| Formula | Space group | Theory | Result |
|---|---|---|---|
| Y2S2Te | Immm | PBEsol | volume of the unit cell 291.4 Å³; number of formula units Z 2 |
| Zr<sub>3</sub>Sc | Pm-3m | PBEsol | volume of the unit cell 89.08 Å³; number of formula units Z 1 |
| zinc-blende magnesium selenide | F-43m | r²SCAN | volume of the unit cell 209.4 Å³; number of formula units Z 4 |
| ZnAuSb | F-43m | r²SCAN | volume of the unit cell (Z = 4) 260.3 Å³; volume per atom 21.69 Å³ |
| Al<sub>8</sub>Te<sub>2</sub>Se<sub>5</sub>S | P3m1 | PBE+D3(BJ) | volume of the unit cell 409.4 Å³; number of formula units Z 1 |
| CdBeGeO<sub>4</sub> | I-4 | SCAN0 | volume of the unit cell 165.5 Å³; number of atoms in the cell 14; volume per atom 11.82 Å³ |
| Be<sub>4</sub>Li | P-3m1 | r²SCAN | volume of the unit cell 44.40 Å³; number of atoms in the cell 5 |
| Cr<sub>2</sub>Sr<sub>4</sub>O<sub>7</sub> | Cmce | PBE+U | volume of the unit cell (Z = 4) 769.6 Å³ |
| Zn<sub>12</sub>Si<sub>5</sub>GeO<sub>24</sub> | P1 | r²SCAN | volume of the unit cell 527.1 Å³; number of atoms in the cell 42; volume per atom 12.55 Å³ |
| Pb<sub>2</sub>Rb<sub>2</sub>Te<sub>3</sub> | I2<sub>1</sub>3 | r²SCAN | volume of the unit cell 1361 Å³; number of atoms in the cell 28 |
| Y6Ni23 | Fm-3m | r²SCAN | volume of the unit cell (116 atoms) 1597 Å³ |
| InScBr<sub>6</sub> | Fm-3m | r²SCAN | volume of the unit cell (Z = 4) 1205 Å³; volume per atom 37.65 Å³ |